DFT results

Fm3̄m Pt (110)/Pm3̄m SrTiO₃ (110) stack, lattice match 2 | r²SCAN+rVV10 (remark: this method failed a lab check: work of separation) | ideal work of separation (W_sep) 1.67 J/m2
C2/c LaNbO4(22-1) on R-3m RbYS2(0001) | r²SCAN+rVV10 | ideal work of separation (W_sep) 0.213 J/m2 | shortest nearest-neighbor distance across the interface 2.93 Å | interface dipole 0.977 eV
I4/mmm HfH₂ (101)/F4̄3m InAs (110) stack | r²SCAN+rVV10 (remark: this method failed a lab check: work of separation) | ideal work of separation (W_sep) 1.26 J/m2
Im3̄m Cr (100)/Fm3̄m ZrN (100) stack | r²SCAN+rVV10 | ideal work of separation (W_sep) 1.82 J/m2 | shortest nearest-neighbor distance across the interface 2.21 Å | work function of Cr minus that of ZrN 1.66 eV
R3̄m YOF (0001)/R3̄m CsICl₂ (011̄2) stack | r²SCAN+rVV10 | ideal work of separation (W_sep) 0.18 J/m2 | shortest nearest-neighbor distance across the interface 2.88 Å | interface dipole 0.18 eV
P3̄m1 MgCl₂ (0001)/P3̄m1 Hf₂N₂S (0001) stack, lattice match 2 | r²SCAN+rVV10 | ideal work of separation (W_sep) 0.239 J/m2 | shortest nearest-neighbor distance across the interface 3.30 Å | interface dipole -0.222 eV
P6/mmm HfB₂ (101̄1)/Imma Zn₂SnO₄ (100) [spinel (110)] stack | r²SCAN+rVV10 (remark: this method failed a lab check: work of separation) | ideal work of separation (W_sep) 2.18 J/m2
I-42d CuAlSe2(101) on I-42d AgGaS2(101) | r²SCAN+rVV10 | ideal work of adhesion 1.28 J/m2 | distance between the closest film and substrate atoms 2.26 Å | interface dipole -0.19 eV
Pb(111) on HfO2(001) (baddeleyite structure) | r²SCAN+rVV10 (remark: this method failed a lab check: a work of adhesion's change between two substrates) | separation work 0.47 J/m2 | work of adhesion (limited to the metal's work of cohesion) 0.47 J/m2 | contact angle 89 degrees
Nb (110)/TiO2-terminated SrTiO₃ (001) stack | r²SCAN+rVV10 (remark: this method failed a lab check: a work of adhesion's change between two substrates) | separation work 2.57 J/m2 | work of adhesion (limited to the metal's work of cohesion) 2.57 J/m2 | contact angle 87.9 degrees
Fm3̄m Ir (100)/Fm3̄m MnSe (100) stack | r²SCAN+rVV10 (remark: this method failed a lab check: work of separation) | ideal work of separation (W_sep) 2.35 J/m2
P-3m1 SrZn2As2(10-11) on P63mc ZnO(10-10) | r²SCAN+rVV10 | ideal work of separation (W_sep) 1.10 J/m2 | shortest nearest-neighbor distance across the interface 2.01 Å | interface dipole -0.779 eV
P4̄m2 InGaSb₂ (100) [zincblende (110)]/Cmcm YBO₃ (100) stack | r²SCAN+rVV10 | ideal work of separation (W_sep) 0.84 J/m2 | shortest nearest-neighbor distance across the interface 2.24 Å | interface dipole 1.46 eV
In(101) on YAlO3(100) (orthorhombic perovskite structure) | r²SCAN+rVV10 (remark: this method failed a lab check: a work of adhesion's change between two substrates) | separation work 0.750 J/m2 | work of adhesion (limited to the metal's work of cohesion) 0.747 J/m2 | contact angle 63.6 degrees
I4₁/amd Sn (110)/Pm3̄m HoTl (110) stack, lattice match 2 | r²SCAN+rVV10 | ideal work of separation (W_sep) 1.72 J/m2 | shortest nearest-neighbor distance across the interface 3.07 Å | work function of Sn minus that of HoTl 0.692 eV
Pm3̄m Cu₃Au (100)/I4₁/amd Mo₂N (001) stack | r²SCAN+rVV10 | ideal work of separation (W_sep) 3.02 J/m2 | shortest nearest-neighbor distance across the interface 2.03 Å | work function of Cu₃Au minus that of Mo₂N 0.758 eV
C2/c BiO2(11-1) on Fm-3m RbH(110) | r²SCAN+rVV10 | ideal work of separation (W_sep) 0.995 J/m2 | shortest nearest-neighbor distance across the interface 1.86 Å | interface dipole 1.62 eV
Fm3̄m Ir (110)/Im3̄m Mo (110) stack | r²SCAN+rVV10 | ideal work of separation (W_sep) 5.95 J/m2 | shortest nearest-neighbor distance across the interface 2.52 Å | work function of Ir minus that of Mo 0.350 eV
Pnnm CuSe₂ (010)/Cm ScAl₃N₄ (010) [wurtzite (11-20)] stack | r²SCAN+rVV10 (remark: this method failed a lab check: work of separation) | ideal work of separation (W_sep) 0.77 J/m2
I4/mmm In (101)/P6₃/mmc Nb₄AlC₃ (0001) stack | r²SCAN+rVV10 | ideal work of separation (W_sep) 3.20 J/m2 | shortest nearest-neighbor distance across the interface 2.97 Å | work function of In minus that of Nb₄AlC₃ -0.622 eV
P6₃mc AlN (0001)A/R3m MoS₂ (0001) stack | r²SCAN+rVV10 | ideal work of separation (W_sep) 0.759 J/m2 | shortest nearest-neighbor distance across the interface 2.54 Å | interface dipole -0.0458 eV
Fm3̄m BaO (100)/Pa3̄ FeS₂ (100) stack | r²SCAN+rVV10 | ideal work of separation (W_sep) 0.509 J/m2 | shortest nearest-neighbor distance across the interface 3.38 Å | interface dipole -1.11 eV
P6₂22 TaGe₂ (101̄0)/I4̄2d CuAlTe₂ (110) stack | r²SCAN+rVV10 (remark: this method failed a lab check: work of separation) | ideal work of separation (W_sep) 1.34 J/m2
P-3m1 Nd2O3(0001) on R-3m Ba3P2O8(0001) | r²SCAN+rVV10 | ideal work of separation (W_sep) 0.791 J/m2 | shortest nearest-neighbor distance across the interface 2.40 Å | interface dipole 2.33 eV
P4₂/mnm MgSb₂O₆ (100)/Pm3̄m BaSnO₃ (100) stack | r²SCAN+rVV10 | ideal work of separation (W_sep) 1.52 J/m2 | shortest nearest-neighbor distance across the interface 1.90 Å | interface dipole 2.05 eV
P6̄m2 MoC (101̄1)/P6/mmm Li₃N (101̄0) stack | r²SCAN+rVV10 (remark: this method failed a lab check: work of separation) | ideal work of separation (W_sep) 2.00 J/m2
R-3c Al2O3(0001) on Fm-3m GeTe(111) | r²SCAN+rVV10 | ideal work of separation (W_sep) 0.568 J/m2 | shortest nearest-neighbor distance across the interface 2.05 Å | interface dipole -0.0368 eV
Pbcn W₂C (010)/P6₃mc BeO (101̄0) stack | r²SCAN+rVV10 (remark: this method failed a lab check: work of separation) | ideal work of separation (W_sep) 1.52 J/m2
C2/c Li₃TaO₄ (001)/Pm3̄m BaSnO₃ (100) stack | r²SCAN+rVV10 | ideal work of separation (W_sep) 2.37 J/m2 | shortest nearest-neighbor distance across the interface 2.08 Å | interface dipole 0.399 eV
P6/mmm NdGa₂ (101̄1)/I4₁md NbP (101) stack | r²SCAN+rVV10 | ideal work of separation (W_sep) 2.26 J/m2 | shortest nearest-neighbor distance across the interface 2.34 Å | work function of NdGa₂ minus that of NbP -0.56 eV
Fm-3m LiCl(100) on Fm-3m LiF(100) | r²SCAN+rVV10 | ideal work of separation (W_sep) 0.224 J/m2 | shortest nearest-neighbor distance across the interface 2.05 Å | interface dipole 0.969 eV
P6₃/mmc CuAlO₂ (101̄0)/I4̄2m Cu₂ZnGeSe₄ (001) stack | r²SCAN+rVV10 | ideal work of separation (W_sep) 0.44 J/m2 | shortest nearest-neighbor distance across the interface 2.17 Å | interface dipole -0.72 eV